DFT results

- cubic Pd2AgZn (space group #225), pressure: 16 GPa: PBEsol lowest zone-center optical phonon frequency (negative if imaginary) 181.4 cm-1
- 4H-Ge (space group P63/mmc), -2.4% uniaxial strain along [11-20]: Tersoff (force field) lowest zone-center optical phonon frequency (negative if imaginary) 75.57 cm-1
- monoclinic TiPt2S2Se4 (space group #8): rVV10 lowest zone-center optical phonon frequency (negative if imaginary) 46.27 cm-1
- BaTiN2 (space group I-42d): PET-MAD-S 1.6 (machine-learned potential) lowest zone-center optical phonon frequency (negative if imaginary) 86.38 cm-1
- orthorhombic Al4PAs3 (space group #38), pressure: 6 GPa: PBEsol lowest zone-center optical phonon frequency (negative if imaginary) 60.25 cm-1, lattice thermal conductivity (κxx + κyy + κzz)/3 at 300 K 37.27 W/m-K, lattice thermal conductivity (κxx + κyy + κzz)/3 at 300 K with one isotope per element 37.27 W/m-K
- monoclinic CoAl7 (space group #10): PBEsol lowest zone-center optical phonon frequency (negative if imaginary) 85.41 cm-1, electron-phonon coupling constant λ 0.524, electronic MFP λe (T = 300 K) 8.118 nm
- rhombohedral MgHg3ZnTe5 (space group #160), uniaxial strain ε = +2.4% along [11-20]: r2SCAN lowest zone-center optical phonon frequency (negative if imaginary) 16.43 cm-1
- orthorhombic SnGe3Si6 (space group #44), biaxially strained by +1.5% in the (100) plane: PET-MAD-S 1.6 (machine-learned potential) lowest zone-center optical phonon frequency (negative if imaginary) 60.75 cm-1